compound; symmetry; system; theory; remark; result
cubic TiC; -; +1.5% uniaxial strain along [110], other dimensions held; MEAM (force field); -; lowest optical phonon at the zone centre (negative if imaginary) 685.7 cm⁻¹
La12Co5Sn; No. 71; -; r²SCAN; -; formation energy -0.1 eV per atom
Mg3NiAg2In3; No. 189; -; r²SCAN; -; "shear modulus 29.9 GPa; Young's modulus 78.8 GPa; Poisson ratio 0.32; density 6.70 g/cm³; hydrostatic bulk modulus 70.5 GPa; universal anisotropy index 0.14"
Zr2Ga3; No. 43; (101) slab; GGA-PBEsol; -; surface energy 1.8 J/m²
baddeleyite TiO2; -; electrons in the conduction band; r²SCAN with spin–orbit coupling; -; "Seebeck coefficient at 300 K (doping 1e+18 per cm³) -756 μV/K; Seebeck coefficient at 300 K (doping 1e+19 per cm³) -558 μV/K; Seebeck coefficient at 300 K (doping 1e+20 per cm³) -362 μV/K; Seebeck coefficient at 300 K (doping 1e+21 per cm³) -179 μV/K"
Ca2CuAu; No. 11; -; r²SCAN; -; "states at the Fermi level per eV per atom of its element (Ca 3d) 0.52; states at the Fermi level per eV per atom of its element (Cu 3d) 0.058; states at the Fermi level per eV per atom of its element (Au 5d) 0.050"
Ni3Si; Pm-3m; +2% biaxial strain in the (110) plane; r²SCAN; -; "density of states within about 0.2 eV of the Fermi level 0.567 states/eV per atom; mean Fermi velocity 1.551 10⁵ m/s; energy relative to the unstrained cell 11.51 meV/atom; mean in-plane stress, positive in tension 8.634 GPa"
Zr15GeO32; P1; neutral O vacancy, O-rich; r²SCAN; -; formation energy 4.4 eV
Cd0.5Mg0.5S0.9375Te0.0625/In0.375Al0.625As0.9375P0.0625 on InP(110); -; -; HSE06 with spin–orbit coupling; this method failed a lab check: barrier for electrons; electron barrier from the first layer into the second 0.265 eV
TaN; I41md; -; r²SCAN with spin–orbit coupling; The undoped crystal's own electrons and holes change the coefficient by 10 μV/K or more up to 10¹⁸ per cm³ at 600 K and up to 10¹⁹ at 900 K, and the second set's often at heavier doping and lower temperature too. Those values hang on the gap, and on giving electrons and holes the same relaxation time. r2SCAN usually makes a gap too narrow. HSE06 gives these bands a gap of 0.75 eV; "undoped Seebeck coefficient with scattering by density of states (300 K) 847 μV/K; undoped Seebeck coefficient with scattering by density of states (600 K) 444 μV/K; undoped Seebeck coefficient with scattering by density of states (900 K) 301 μV/K"
TiRu3RhAl3; No. 38; -; r²SCAN; -; volume 14 Å³ per atom
La4Bi2O9; No. 1; at 300 K; r²SCAN; -; "cubic forces at classical thermal displacements percent of harmonic 17; four phonon percent of heat carrying phonons scattering 15; tunnelling percent of conductivity 29"